First-principles data

1. orthorhombic KBaInAs₂ in Cmc2₁: HSE06 volume of the unit cell 633.6 Å³, number of formula units Z 4
2. orthorhombic Ge₂CO₆ in C222: r2SCAN volume of the unit cell 234.0 Å³, number of formula units Z 2
3. triclinic Mg₂ScWSO₅ in P1: r2SCAN+D3(BJ)-ATM volume of the unit cell (Z = 1) 122.3 Å³
4. Pd2HfGa in Fm-3m: PBE volume of the unit cell (16 atoms) 266.1 Å³
5. monoclinic LiBiBr₄ in C2/m: r2SCAN+rVV10 volume of the unit cell (Z = 2) 358.4 Å³
6. tetragonal Ru₂VO₆ in P-42₁m: SevenNet-l3i5 (machine-learned potential) volume of the unit cell (18 atoms) 192.3 Å³
7. ScMg4Hf in P4/mmm: r2SCAN volume of the unit cell (Z = 1) 133.9 Å³
8. monoclinic Br₃F in Cm: r2SCAN+rVV10 volume of the unit cell (Z = 2) 210.9 Å³